Simulation summary

Cd1 Hg1 S1 Se1 in R3m, #160 | LAK | unit cell volume (hexagonal axes) 348.4 Å³ | number of formula units Z 3 | volume per atom 29.04 Å³
BeCl2 in I-42d | MS-B86bl | unit cell volume (Z = 4) 279.8 Å³
C18H14O2S2 in P-1 | CHGNet 0.3.0+D3(BJ) (machine-learned potential) | unit cell volume (36 atoms) 360.8 Å³ | volume per atom 10.02 Å³
BaPbV2O7 in Pc | r²SCAN+rVV10 | volume of the conventional unit cell 679.4 Å³ | number of formula units Z 4
C4 Hf5 N1 in R-3m, #166 | MACE-MPA-0 (machine-learned potential) | cell volume V (hexagonal axes, 30 atoms) 371.0 Å³
Cl1 Ni2 P1 in P-4m2, #115 | MACE-MPA-0 (machine-learned potential) | unit cell volume (Z = 1) 66.43 Å³ | volume per atom 16.61 Å³
Ca2 F7 Y1 in C2/c, #15 | DFT-r2SCAN | volume of the unit cell 509.2 Å³ | number of atoms in the cell 40 | volume per atom 12.73 Å³
BaMg2Ag2Ga2 in R-3m | PET-OMat-S (machine-learned potential) | volume of the unit cell (hexagonal axes, Z = 3) 499.3 Å³ | volume per atom 23.77 Å³
Cd2HgZn3Te6 in P3m1 | DFT-HSE06 | unit-cell volume 385.4 Å³ | number of atoms in the cell 12 | volume per atom 32.12 Å³
Co2NiB in Pnma | DFT-r2SCAN | volume of the unit cell (Z = 4) 148.2 Å³
Cu4 Ge2 Ni1 S7 in C2, #5 | DFT-r2SCAN | unit cell volume (28 atoms) 504.6 Å³ | volume per atom 18.02 Å³
Ag1 Si3 Sr2 in Fmmm, #69 | DFT-r2SCAN | volume of the conventional unit cell (Z = 8) 1148 Å³
Al1 Ba1 La1 O4 in I4mm, #107 | DFT-r2SCAN | cell volume (Z = 2) 190.1 Å³
Al3 As2 In4 Sb5 in R3m, #160 | BEEF-vdW | unit cell volume (hexagonal axes, Z = 3) 1356 Å³
CaTiIr in P4/nmm | DFT-r2SCAN | volume of the unit cell (Z = 2) 132.8 Å³ | volume per atom 22.14 Å³
Ba2 I1 In1 O3 in P4/nmm, #129 | DFT-r2SCAN | cell volume 314.6 Å³ | number of formula units Z 2 | volume per atom 22.47 Å³
In1 Na1 in Pm-3m, #221 | LAK | volume of the conventional unit cell 54.71 Å³ | number of atoms in the cell 2
Al1 La1 Si1 in I4₁md, #109 | DFT (LDA) | cell volume 262.1 Å³ | number of atoms in the cell 12
Au2 Ce1 Rb2 Se4 in C2/m, #12 | r²SCAN+rVV10 | conventional cell volume (Z = 2) 495.5 Å³
O54 Pb18 Pd1 Ti12 Zr5 in Pm, #6 | DFT-r2SCAN | unit-cell volume 1206 Å³ | number of formula units Z 1
O1 Po2 S3 in Pn-3m, #224 | DFT-PBEsol | conventional cell volume (Z = 2) 258.2 Å³
Al1 Ga1 In6 S8 in Amm2, #38 | MACE-MPA-0 (machine-learned potential) | unit cell volume (32 atoms) 861.7 Å³
Mg2 O3 Zn1 in C2/m, #12 | PET-OMAD-S (machine-learned potential) | unit cell volume (24 atoms) 227.7 Å³ | volume per atom 9.489 Å³
Cl3 Cu1 I1 Rb2 in Aea2, #41 | r²SCAN+rVV10 | cell volume (Z = 4) 855.1 Å³
Cu1 Li2 O2 in C2/c, #15 | DFT-PBEsol | unit cell volume (Z = 4) 205.2 Å³
Cl2 Cs1 K1 O8 in R-3m, #166 | DFT-r2SCAN | unit-cell volume (hexagonal axes, 36 atoms) 617.8 Å³
Ca3 Ge2 O14 Sc3 Ta1 in P321, #150 | DFT-HSE06 | unit cell volume 309.9 Å³ | number of atoms in the cell 23
Cs1 F2 H1 O2 Tc1 in Pbcm, #57 | DFT-r2SCAN | conventional cell volume 399.0 Å³ | number of formula units Z 4
Ca1 Ga1 Pt1 in P-6m2, #187 | DFT-PBEsol | volume of the conventional unit cell 62.27 Å³ | number of formula units Z 1
Be2 Pb2 S1 Se3 in P3m1, #156 | DFT-HSE06 | volume of the conventional unit cell 199.8 Å³ | number of formula units Z 1
O4 Se1 Sn1 in Pnma, #62 | MACE-MPA-0 (machine-learned potential) | cell volume V (Z = 4) 408.9 Å³
B2 Ir5 Sc2 V1 in P4/mbm, #127 | DFT-PBE | cell volume V (20 atoms) 272.8 Å³